Computed values

* C8H10Cl2N6Zn in C2/c: r2SCAN+rVV10 effective mass of electrons along the crystallographic c axis 2.4 m₀, conduction-band effective mass along b 2.8 m₀
* full-Heusler Fe2TiSi, Ti vacancy: r2SCAN with HSE06 band edges PL FWHM (300 K, hole capture, initial charge -4) 0.29 eV
* orthorhombic sodium tantalate in Pnma: r²SCAN mean Bader atomic volume of sodium 8.0 Å^3, mean Bader atomic volume of tantalum 8.9 Å^3, mean Bader atomic volume of oxygen 13.9 Å^3
* Ta3WMo2 in P4/mmm: MACE-MPA-0 (machine-learned potential) volume 17 Å³/atom
* CuHg2AlS4 in I-42m, (101) surface plane: r²SCAN surface energy σ 0.3 J m-2
* TiV2Ir9 in P4/mmm: r²SCAN volume 14 Å³/atom
* CrNi9Sb2 in P4/mmm: r²SCAN ρλ along the worst axis 24.2 ×10⁻¹⁶ Ω m², spin polarization of the current 51 %
* SrMgH4 in Cmc21: r²SCAN vibrational contribution to the free energy at 50 K 124 meV atom⁻¹, vibrational contribution to the free energy at 100 K 123 meV atom⁻¹, vibrational contribution to the free energy at 200 K 116 meV atom⁻¹, vibrational contribution to the free energy at 298 K 104 meV atom⁻¹, vibrational contribution to the free energy at 600 K 43 meV atom⁻¹, vibrational contribution to the free energy at 1000 K -83 meV atom⁻¹
* Ba4Se3S in Cmmm: r2SCAN+rVV10 volume 35 Å³/atom
* KMnSnI5 in C2/c: r2SCAN+U+rVV10 nearest-neighbour Mn–I distance 2.71 Å, nearest-neighbour Sn–I distance 3.07 Å, nearest-neighbour K–I distance 3.48 Å
* AlSiS in R-3m: r2SCAN+rVV10 electron mass m* in the basal (ab) plane 0.55 m₀, effective mass of electrons along the crystallographic c axis 0.76 m₀
* LaPtCu4 in F-43m: HSE06 (remark: without LO-TO splitting) top zone-centre optical mode 250 cm-1
* amorphous Ti39Y35Zr26 oxide: r2SCAN+rVV10 (remark: a learned potential made the glass; this method failed its lab check; its conductivities tend to be low) κ_AF at 300 K 1.01 W/mK, coefficient of thermal diffusivity at 300 K 0.402 mm²/s
* Au4MnS4 in I-42m: r²SCAN volume 21 Å³/atom
* tetragonal cadmium tin arsenide (101)/chalcopyrite-type zinc tin antimonide (101) heterointerface: HSE06 (remark: not checked against measurements) VBO (CdSnAs2 relative to ZnSnSb2) -0.56 eV, CBO (CdSnAs2 relative to ZnSnSb2) -0.73 eV
* Rb3Sc2CrTe6 in C2/m: r2SCAN+rVV10 electron effective mass for density of states calculations 2.0 m₀, N_c at 300 K 7.3e+19 cm^-3, E(next same-spin CB) − E(lowest CB) 0.04 eV, energy separation to the opposite-spin conduction band minimum 0.35 eV, m_h* 0.47 m₀, density of states effective mass of holes 0.61 m₀
* Ti3Mo2Si3 in Amm2: r²SCAN ρλ along the worst axis 39.9 ×10⁻¹⁶ Ω m², spin polarization of the current 6 %
* C14H6Br2S4 in P21/c: r2SCAN+rVV10 nearest-neighbour C–H distance 1.08 Å, d_NN(C–C) 1.37 Å, nearest-neighbour C–S distance 1.71 Å, nearest-neighbour C–Br distance 1.88 Å
* Rb3LaBi2S6 in C2/m: r2SCAN+rVV10 G 24.2 GPa, Young's modulus (Y) 61.4 GPa, Poisson ratio 0.27, mass density 4.80 g/cm³, modulus of hydrostatic compression 43.6 GPa, universal elastic anisotropy index 1.0
* Y2TiNi4Ge3 in P-4m2: r²SCAN net magnetic moment μ 0.2 μB per atom
* AgZnScF6 in P-31c: r2SCAN shifted to the HSE06 gap long-wavelength refractive index 1.52, ion-clamped dielectric constant 2.32, real part of the complex refractive index at 589 nm 1.54, long-wavelength refractive-index anisotropy 0.024, birefringence at 589 nm 0.025, ν_d 64
* orthorhombic BVO, CB electrons: r2SCAN with spin–orbit coupling S at carrier concentration 1e+18 cm⁻³ and T = 600 K -800 uV/K, S at carrier concentration 1e+19 cm⁻³ and T = 600 K -602 uV/K, S at carrier concentration 1e+20 cm⁻³ and T = 600 K -403 uV/K, S at carrier concentration 1e+21 cm⁻³ and T = 600 K -204 uV/K
* ScPtGaAl in Cmc21: r²SCAN real permittivity ε′ at 633 nm -2.1, ε_2 at 633 nm 21
* C15H10N4 in P-1: r2SCAN+rVV10 effective mass of holes at 12° to the c-axis 2.4 m₀, m_h* (15° from b) 18 m₀, hole effective mass at 10 degrees from the direction perpendicular to the bc plane 31 m₀
* Re4O9Cl8 in P-1: r2SCAN+rVV10 electron band mass 32.00 m₀
* SiSSe in Ibam, random solid solution: r2SCAN+rVV10 average Si–S bond length 2.14 Å, average Si–Se bond length 2.28 Å
* BaZrS3 (barium zirconium sulfide) in Cmmm: PET-OMat-S (machine-learned potential) softest optical mode frequency at q = 0 (negative if unstable) 37.90 cm-1
* Sr2Bi3 in Immm, with the lattice vectors of Ba2Bi3: HSE06 density of states N(E) averaged over approximately E_F ± 0.2 eV 0.378 states/eV per atom
* MoAl5 in P6322: HSE12s density of states N(E) averaged over approximately E_F ± 0.4 eV 0.154 states/eV per atom, relative total energy (P321 phase taken as zero) -3.39 meV atom⁻¹
* SrAuGe in P63/mmc: r²SCAN density of electronic states at ε_F 0.51 per eV per atom
* C18H11ClN2S in P-1: r2SCAN+rVV10 S-site V_zz -22.3 ×10²¹ V/m², asymmetry parameter η of the S EFG tensor 0.85, magnitude of e²qQ/h at the S site 37.4 MHz, highest S NQR frequency 20.8 MHz, Cl-site V_zz 34.1 ×10²¹ V/m², asymmetry parameter η of the Cl EFG tensor 0.14
* CaPd2P in Cmcm: r²SCAN Ca-site V_zz 2.52 ×10²¹ V/m², asymmetry parameter η of the Ca EFG tensor 0.14, magnitude of e²qQ/h at the Ca site 2.49 MHz, highest Ca NQR frequency 0.532 MHz, P-site V_zz -2.61 ×10²¹ V/m², asymmetry parameter η of the P EFG tensor 0.46